DFT results

r²SCAN predicts that PbRhF6 (R-3m, #166) (remark: another spin order may be lower) has a net moment per formula unit of 1.00 μB.

r²SCAN gives CdInAlGeP4 (I-4, #82) a net magnetic moment of 0.00 μB per formula unit.

r²SCAN predicts that Sc2NS (P6_3/mmc, #194) has a net moment of 0.00 μB/formula unit.

GGA-PBEsol gives CrC4 (P4/mnc) (remark: another spin order may be lower) a magnetic moment of 2.33 μB/formula unit.

HSE gives Bi2WO6 (Aea2, #41) a net moment of 0.00 μB/formula unit.

GGA-PBE gives TiBiFe2O6 (R3) a magnetic moment of 0.12 μB per formula unit.

r2SCAN+U+rVV10 gives Co2O3 (C2/c, #15) a magnetic moment per formula unit of 0.00 μB.

r²SCAN predicts that thortveitite-type Sc2Ge2O7 has a magnetic moment per formula unit of 0.00 μB.

r2SCAN+U+rVV10 gives CoTaO4 (P2_1/c, #14) a total spin moment of 0.00 μB/formula unit.

r2SCAN+U gives sarcopside-type Ni3(PO4)2 (remark: the magnetic order is undecided) a total magnetic moment of 2.00 μB per formula unit.

r²SCAN predicts that RbYTe2 (P6_3/mmc, #194) has a M_tot of 0.00 μB per formula unit.

r²SCAN predicts that Ni3B (Pnma) has a total magnetic moment of 0.00 μB/formula unit.

r2SCAN+rVV10 gives Tl2SnTe5 (I4/mcm, #140) a magnetic moment per formula unit of 0.00 μB.

r²SCAN gives RbLiCrO3 (Cmcm) (remark: another spin order may be lower) a magnetic moment per formula unit of 2.00 μB.

r²SCAN gives NaSb3O8 (R-3, #148) a net moment per formula unit of 0.00 μB.

r²SCAN predicts that La2(CN2)NCl (Cmmm) has a net moment per formula unit of 0.00 μB.

HSEsol predicts that Gd3AlC (Pm-3m, #221) (remark: other calculations of this phase find no net moment) has a M_tot of 21.20 μB per formula unit.

r2SCAN+rVV10 predicts that MgS (P6_3/mmc, #194) has a magnetic moment of 0.00 μB per formula unit.

HSEsol predicts that CrAl5 (P-62m, #189) (remark: another spin order may be lower) has a total spin moment of 2.72 μB/formula unit.

GGA-PBE gives SrAcTl2 (Fm-3m, #225) a total magnetic moment of 0.00 μB per formula unit.

r²SCAN predicts that Ni4Sb3Te2 (R-3m, #166) has a magnetic moment of 0.00 μB/formula unit.

GGA-PBEsol predicts that CeCuOTe (P4/nmm, #129) (remark: another spin order may be lower) has a total magnetization per formula unit of 1.00 μ_B.

GGA-PBEsol gives Co3In2Bi2 (C2/m, #12) (remark: another spin order may be lower) a total magnetic moment per formula unit of 1.13 μB.

r2SCAN+SOC gives FeCo3N (Pm-3m, #221) a total magnetic moment of 7.91 μB/formula unit.

rev-vdW-DF2 predicts that lucabindiite (KAs4O6Cl) has a total magnetic moment of 0.00 μB/formula unit.

r²SCAN predicts that L12 MnPt3 (Pm-3m, #221) has a net moment of 4.57 μB/formula unit.

r²SCAN gives CsTeClF6 (R3m) a M_tot of 0.00 μB per formula unit.

GGA-PBE predicts that Mn6InGaC2 (P4/mmm, #123) (remark: another spin order may be lower) has a net magnetic moment of 9.68 μB/formula unit.

r²SCAN gives Ti4Pb2C2O (P-3m1, #164) a total spin moment per formula unit of 0.00 μB.

r2SCAN+rVV10 predicts that FrLi(N3)2 (I-42d, #122) has a M_tot of 0.00 μB per formula unit.

r2SCAN-L gives InFeIr2 (Pm-3m) (remark: another spin order may be lower) a total magnetization per formula unit of 4.29 μ_B.

r²SCAN predicts that KCrBr3 (Pm-3m) (remark: another spin order may be lower) has a magnetic moment per formula unit of 4.0 μB.